Calculated properties

Mg2Ge2As3P [C2] | DFT-PBEsol | formation energy -0.25 eV per atom
Fe₂NpGe₂ [C2/m] | DFT-r2SCAN (remark: metallic, and in good metals electrons carry most of the heat) | bulk over shear modulus 1.83 | longitudinal sound speed 4.28 km/s | transverse sound speed 2.41 km/s | mean sound speed 2.68 km/s | Debye temperature 309 K | minimum lattice thermal conductivity 0.76 W/(m K)